Calculated properties

crystal	symmetry	case	functional	remark	highest phonon wavenumber at q = 0 (without LO–TO splitting) [1/cm]
Ru2AsP3	Pm	-	r2SCAN	without LO-TO splitting	479
MgBaS2	Pmmn	-	PBEsol	without LO-TO splitting	358
Na2TiCl6	P-3m1	-	PBEsol	without LO-TO splitting	350
CaLaAgTe2Se	Cmcm	-	r2SCAN+rVV10	without LO-TO splitting	163
Zn3CdSe2Te2	Cm	+3.6% biaxial strain in the (001) plane	Stillinger-Weber (force field)	without LO-TO splitting	294
Hg4Cd2Se3Te3	P3m1	-	PBEsol	without LO-TO splitting	178
TiW	Fd-3m	-	r2SCAN	without LO-TO splitting	266
Cu4AgTi	F-43m	+4.5% shear strain between [001] and [110]	r2SCAN	without LO-TO splitting	361
SnScMg2	P4/mmm	+2.4% biaxial strain in the (001) plane, other dimensions held	WC	without LO-TO splitting	259
Cu2Ge3O8	C2/m	-	r2SCAN	without LO-TO splitting	736
AgNiTi4	P4/mmm	-	EAM (force field)	without LO-TO splitting	281
La3Ge6N11	P4bm	-	r2SCAN	without LO-TO splitting	994